DFT results

When tetragonal HfRh4Ag2Si (space group P4/mmm) is calculated with optB88-vdW, the cell volume is 122.4 Å³, the number of atoms in the cell is 8 and the volume per atom is 15.30 Å³.

When monoclinic K3AgAu2As2 (space group C2/m) is calculated with PET-OMat-S (machine-learned potential), the cell volume V (Z = 2) is 466.3 Å³ and the volume per atom is 29.14 Å³.

We ran PET-OMat-S (machine-learned potential) on monoclinic MgPb (space group C2/m) and found that its volume of the conventional unit cell is 214.5 Å³, its number of atoms in the cell is 8 and its volume per atom is 26.81 Å³.

We ran RPBE on monoclinic CuNb3O8 (space group P2_1/c) and found that its volume of the conventional unit cell (Z = 4) is 597.1 Å³ and its volume per atom is 12.44 Å³.